Calculated properties

| Crystal | Symmetry | Theory | Result |
|---|---|---|---|
| scheelite lithium lutetium fluoride | - | r2SCAN | unit-cell volume 276.2 Å³; number of formula units Z 4 |
| monoclinic BaBi2CsNb3O12 | Cm | r2SCAN | unit-cell volume (38 atoms) 579.5 Å³ |
| MoPd3 | Pmmn | r2SCAN | unit-cell volume (Z = 2) 118.6 Å³; volume per atom 14.82 Å³ |
| monoclinic CSZr | C2/m | PET-OMat-S (machine-learned potential) | unit-cell volume 180.6 Å³; number of formula units Z 4 |
| tetragonal Cd2STe | I-42d | LDA | unit-cell volume 443.9 Å³; number of formula units Z 4 |
| pyrite-type magnesium peroxide | - | r2SCAN | unit-cell volume 112.9 Å³; number of formula units Z 4 |
| Cs2LiSbBr6 | Fm-3m | PET-MAD-S 1.6+D3(BJ) (machine-learned potential) | unit-cell volume (40 atoms) 1327 Å³ |
| GeTc2O6 | P42/mnm | r2SCANh | unit-cell volume 187.0 Å³; number of formula units Z 2 |
| rhombohedral CuScSeTe | R3m | r2SCAN | unit-cell volume (hexagonal axes, Z = 3) 324.7 Å³; volume per atom 27.06 Å³ |
| Mg2Cd3Se5 | I-4m2 | r2SCAN+rVV10 | unit-cell volume 548.2 Å³; number of formula units Z 2; volume per atom 27.41 Å³ |
| tetragonal niobium phosphide (NbP) | I4_1md | PBEsol | unit-cell volume (8 atoms) 125.5 Å³; volume per atom 15.68 Å³ |
| rhombohedral EuGa2I6 | R3 | r2SCAN+rVV10 | unit-cell volume (hexagonal axes) 1103 Å³; number of atoms in the cell 27 |
| CsRu(PO4)2 | C2/m | r2SCAN | unit-cell volume 371.0 Å³; number of atoms in the cell 24; volume per atom 15.46 Å³ |
| rhombohedral Ba3Rb2Sr8Te12 | R-3m | vdW-DF-cx | unit-cell volume (hexagonal axes) 2911 Å³; number of atoms in the cell 75 |
| rhombohedral iridium(III) iodide (IrI3) | R-3 | vdW-DF-cx | unit-cell volume (hexagonal axes) 769.1 Å³; number of atoms in the cell 24; volume per atom 32.04 Å³ |
| monoclinic BiInO6Sc2 | Cm | SevenNet-0 (machine-learned potential) | unit-cell volume (20 atoms) 261.9 Å³ |